Q: What does DFT (r2SCAN) give for SnIn₂Zn in P4/mmm?
A: The ΔE_hull is 162 meV per atom, the atomization energy per atom is 2.23 eV/atom, the N(EF) is 0.41 per eV per atom, the bare electronic specific heat coefficient γ is 3.92 mJ/(mol K²), the theoretical density is 7.20 g/cm³ and the DFT+SOC formation energy is 0.155 eV/atom.

Task: estimate the DFT (r2SCAN) result for Ca₅Sr₃ in R-3m.
Answer: ΔE_hull 20 meV per atom, atomization energy per atom 1.96 eV/atom, N(EF) 0.74 per eV per atom, bare electronic specific heat coefficient γ 13.92 mJ/(mol K²) and theoretical density 2.00 g/cm³

Task: estimate the DFT (r2SCAN) result for GaCuNb in P2₁/m.
Answer: ΔE_hull 101 meV per atom, atomization energy per atom 4.61 eV/atom, N(EF) 0.40 per eV per atom, bare electronic specific heat coefficient γ 2.82 mJ/(mol K²) and theoretical density 8.41 g/cm³

Task: estimate the r²SCAN+rVV10 result for Ag₃SiTe₄ in Pmn2₁.
Answer: ΔE_hull 30 meV per atom, atomization energy per atom 3.09 eV/atom, N(EF) 0.49 per eV per atom, bare electronic specific heat coefficient γ 9.28 mJ/(mol K²), theoretical density 6.01 g/cm³ and DFT+SOC formation energy -0.048 eV/atom

Q: What does DFT (r2SCAN) give for PtFe₂Nb in P4/mmm?
A: The ΔE_hull is 159 meV per atom, the atomization energy per atom is 5.56 eV/atom, the N(EF) is 0.48 per eV per atom, the bare electronic specific heat coefficient γ is 4.52 mJ/(mol K²), the theoretical density is 11.97 g/cm³ and the DFT+SOC formation energy is -0.197 eV/atom.

Q: What does DFT (r2SCAN) give for Rh₄BaP₂ in P4₂/mnm?
A: The ΔE_hull is 177 meV per atom, the atomization energy per atom is 5.04 eV/atom, the N(EF) is 0.56 per eV per atom, the bare electronic specific heat coefficient γ is 9.24 mJ/(mol K²) and the theoretical density is 8.87 g/cm³.

Q: What does DFT (r2SCAN) give for CuNi₆Fe₂ in C2/m?
A: The ΔE_hull is 60 meV per atom, the atomization energy per atom is 4.63 eV/atom, the N(EF) is 0.69 per eV per atom, the bare electronic specific heat coefficient γ is 14.58 mJ/(mol K²) and the theoretical density is 8.93 g/cm³.

Task: estimate the DFT (r2SCAN) result for Sc₄PbC₂Bi in P-6m2.
Answer: ΔE_hull 0.0 meV per atom, atomization energy per atom 5.32 eV/atom, N(EF) 0.43 per eV per atom, bare electronic specific heat coefficient γ 8.16 mJ/(mol K²), theoretical density 6.84 g/cm³ and DFT+SOC formation energy -0.762 eV/atom

Q: What does DFT (r2SCAN) give for Ru₂SrSi₂ in Fddd?
A: The ΔE_hull is 0.0 meV per atom, the atomization energy per atom is 5.50 eV/atom, the N(EF) is 0.21 per eV per atom, the bare electronic specific heat coefficient γ is 2.45 mJ/(mol K²) and the theoretical density is 5.95 g/cm³.

Q: What does DFT (r2SCAN) give for TaRuCu2 in I4/mmm?
A: The ΔE_hull is 100 meV per atom, the atomization energy per atom is 5.62 eV/atom, the N(EF) is 0.41 per eV per atom, the bare electronic specific heat coefficient γ is 3.92 mJ/(mol K²), the theoretical density is 12.56 g/cm³ and the DFT+SOC formation energy is -0.116 eV/atom.

Task: estimate the DFT (r2SCAN) result for Ga₈Cu₃W₂ in I-43d.
Answer: ΔE_hull 0.0 meV per atom, atomization energy per atom 3.99 eV/atom, N(EF) 0.23 per eV per atom, bare electronic specific heat coefficient γ 7.2 mJ/(mol K²), theoretical density 8.76 g/cm³ and DFT+SOC formation energy -0.106 eV/atom

Q: What does DFT (r2SCAN) give for Zn₄CuNi in C2/m?
A: The ΔE_hull is 47 meV per atom, the atomization energy per atom is 2.53 eV/atom, the N(EF) is 0.27 per eV per atom, the bare electronic specific heat coefficient γ is 3.78 mJ/(mol K²) and the theoretical density is 8.42 g/cm³.

Q: What does DFT (r2SCAN) give for Ir₅Nb₄Mg in P4/mmm?
A: The ΔE_hull is 31 meV per atom, the atomization energy per atom is 6.86 eV/atom, the N(EF) is 0.75 per eV per atom, the bare electronic specific heat coefficient γ is 17.8 mJ/(mol K²), the theoretical density is 14.35 g/cm³ and the DFT+SOC formation energy is -0.549 eV/atom.

Q: What does DFT (r2SCAN) give for Ta₄TiSe₈ in P6₃/mmc?
A: The ΔE_hull is 0.0 meV per atom, the atomization energy per atom is 5.41 eV/atom, the N(EF) is 0.34 per eV per atom, the bare electronic specific heat coefficient γ is 10.4 mJ/(mol K²), the theoretical density is 8.56 g/cm³ and the DFT+SOC formation energy is -1.043 eV/atom.

Task: estimate the DFT (r2SCAN) result for CuPt₆Mg in Fm-3m.
Answer: ΔE_hull 11 meV per atom, atomization energy per atom 5.33 eV/atom, N(EF) 0.78 per eV per atom, bare electronic specific heat coefficient γ 14.72 mJ/(mol K²), theoretical density 17.63 g/cm³ and DFT+SOC formation energy -0.352 eV/atom

Q: What does DFT (r2SCAN) give for Zr5CoPb3 in P63/mcm?
A: The ΔE_hull is 0.0 meV per atom, the atomization energy per atom is 5.00 eV/atom, the N(EF) is 0.83 per eV per atom, the bare electronic specific heat coefficient γ is 17.55 mJ/(mol K²), the theoretical density is 9.59 g/cm³ and the DFT+SOC formation energy is -0.389 eV/atom.

Task: estimate the DFT (r2SCAN) result for Al₃Pt₄Sr₂ in Cmce.
Answer: ΔE_hull 71 meV per atom, atomization energy per atom 5.12 eV/atom, N(EF) 0.37 per eV per atom, bare electronic specific heat coefficient γ 7.92 mJ/(mol K²), theoretical density 10.06 g/cm³ and DFT+SOC formation energy -0.965 eV/atom

Task: estimate the r²SCAN+rVV10 result for Bi₅In₄Sr₅ in P4nc.
Answer: ΔE_hull 33 meV per atom, atomization energy per atom 3.11 eV/atom, N(EF) 0.63 per eV per atom, bare electronic specific heat coefficient γ 20.7 mJ/(mol K²), theoretical density 6.93 g/cm³ and DFT+SOC formation energy -0.757 eV/atom

Q: What does DFT (r2SCAN) give for NiBa₂P₃ in P2₁/c?
A: The ΔE_hull is 44 meV per atom, the atomization energy per atom is 4.16 eV/atom, the N(EF) is 0.48 per eV per atom, the bare electronic specific heat coefficient γ is 6.72 mJ/(mol K²) and the theoretical density is 4.89 g/cm³.

Task: estimate the DFT (r2SCAN) result for Hf2Sn in Pnma.
Answer: ΔE_hull 28 meV per atom, atomization energy per atom 5.69 eV/atom, N(EF) 0.65 per eV per atom, bare electronic specific heat coefficient γ 4.56 mJ/(mol K²), theoretical density 12.25 g/cm³ and DFT+SOC formation energy -0.357 eV/atom

Q: What does DFT (r2SCAN) give for ZrMg₇ in I4/mmm?
A: The ΔE_hull is 17 meV per atom, the atomization energy per atom is 2.20 eV/atom, the N(EF) is 0.45 per eV per atom, the bare electronic specific heat coefficient γ is 8.48 mJ/(mol K²) and the theoretical density is 2.43 g/cm³.

Q: What does r²SCAN+rVV10 give for InBa₂Sb₂ in Cmc2₁?
A: The ΔE_hull is 85 meV per atom, the atomization energy per atom is 3.51 eV/atom, the N(EF) is 0.31 per eV per atom, the bare electronic specific heat coefficient γ is 3.70 mJ/(mol K²), the theoretical density is 5.29 g/cm³ and the DFT+SOC formation energy is -0.978 eV/atom.

Q: What does DFT (r2SCAN) give for Ta4ZnAlC2 in P-6m2?
A: The ΔE_hull is 62 meV per atom, the atomization energy per atom is 7.02 eV/atom, the N(EF) is 0.37 per eV per atom, the bare electronic specific heat coefficient γ is 6.96 mJ/(mol K²), the theoretical density is 12.21 g/cm³ and the DFT+SOC formation energy is -0.515 eV/atom.

Task: estimate the DFT (r2SCAN) result for IrNi₃ in R-3m.
Answer: ΔE_hull 73 meV per atom, atomization energy per atom 5.21 eV/atom, N(EF) 1.22 per eV per atom, bare electronic specific heat coefficient γ 11.48 mJ/(mol K²), theoretical density 12.91 g/cm³ and DFT+SOC formation energy 0.055 eV/atom